Computed values

formula; space group; theory; volume of the conventional unit cell (hexagonal axes, 12 atoms) [Å³]
heterogenite (cobalt oxyhydroxide); R-3m; r2SCAN+rVV10; 90.12